Compound; Symmetry; Method; Result
TiMo; Cmmm, #65; LDA; "unit cell volume 60.05 Å³; number of atoms in the cell 4"
D022 titanium trialuminide; -; MACE-MPA-0 (machine-learned potential); unit cell volume (Z = 2) 124.6 Å³
tetragonal strontium acetylide; -; r2SCAN; "unit cell volume 114.8 Å³; number of formula units Z 2"
EuIr2P; R-3m, #166; r2SCAN; "unit cell volume (hexagonal axes) 613.8 Å³; number of atoms in the cell 36"
Cu2ZrCl6; R-3, #148; HSE06+D3; unit cell volume (hexagonal axes, Z = 3) 659.2 Å³
BaSnHf2O6; P4/mmm; PBE; unit cell volume (10 atoms) 144.6 Å³
W4GaC2; Cmcm, #63; r2SCAN; "unit cell volume 357.3 Å³; number of atoms in the cell 28; volume per atom 12.76 Å³"
wurtzite gallium monoarsenide; -; r2SCAN+D3(BJ)-ATM; "unit cell volume (4 atoms) 89.94 Å³; volume per atom 22.49 Å³"
Ga2SiO; Fdd2, #43; PBEsol; unit cell volume (Z = 8) 528.1 Å³
plumbous fluoride; P-3m1, #164; HSE06; "unit cell volume 166.6 Å³; number of atoms in the cell 9"
delafossite copper aluminum dioxide; R-3m, #166; rigid-ion Morse (force field); "unit cell volume (hexagonal axes) 118.1 Å³; number of formula units Z 3"
ScNb3O6; P6322; SCAN; "unit cell volume 240.4 Å³; number of atoms in the cell 20"
MgNi3B2; P6/mmm, #191; r2SCAN; "unit cell volume 60.66 Å³; number of formula units Z 1"
ZrZnSi; P-6m2, #187; r2SCAN; "unit cell volume (Z = 1) 49.74 Å³; volume per atom 16.58 Å³"
RbCl3; I4/mcm, #140; r2SCAN+rVV10; "unit cell volume (Z = 4) 479.4 Å³; volume per atom 29.96 Å³"
Hf2TiSSe5; Cm, #8; optB88-vdW; unit cell volume (Z = 2) 435.3 Å³
Ca3CSe; Pm-3m, #221; PBEsol; "unit cell volume (5 atoms) 117.0 Å³; volume per atom 23.40 Å³"
cubic perovskite barium bismuth oxide; -; r2SCAN; unit cell volume (5 atoms) 83.40 Å³
SrTiNi2Bi2; R3m, #160; MACE-MPA-0 (machine-learned potential); unit cell volume (hexagonal axes, 18 atoms) 420.0 Å³
ScCuSe2; C2/m, #12; vdW-DF; unit cell volume (16 atoms) 364.0 Å³
diruthenium trisilicide; P63/mmc, #194; PBEsol; unit cell volume (10 atoms) 146.0 Å³
Pt4SiGe; Imma, #74; r2SCAN; "unit cell volume 371.2 Å³; number of formula units Z 4"
Mg4HfZrO8; C2/m, #12; PBEsol; unit cell volume (28 atoms) 327.7 Å³
CoNiSi2; Pmc21; PBEsol; "unit cell volume 92.68 Å³; number of atoms in the cell 8; volume per atom 11.58 Å³"
NaAgBe2Sb2; C2/m, #12; PET-OMat-S (machine-learned potential); "unit cell volume 255.6 Å³; number of formula units Z 2; volume per atom 21.30 Å³"
Zr16AsO31; P1, #1; r2SCAN; unit cell volume (Z = 1) 588.0 Å³
Cs5K3S2Se2; Cm, #8; PET-OMAD-S (machine-learned potential); "unit cell volume 996.8 Å³; number of formula units Z 2"
Tl2AcNpSe4; P2/m; r2SCAN+rVV10; unit cell volume (8 atoms) 255.9 Å³
nickel bismuthide; Cmcm, #63; r2SCAN; "unit cell volume 149.4 Å³; number of formula units Z 4"
ZnAu2Sn; Fm-3m; mBEEF; "unit cell volume 293.7 Å³; number of formula units Z 4"
CuCo5Te8; F-43m, #216; PET-OMat-S (machine-learned potential); unit cell volume (Z = 4) 1207 Å³
YAgSSe; R-3m, #166; HSE06; unit cell volume (hexagonal axes, 24 atoms) 559.7 Å³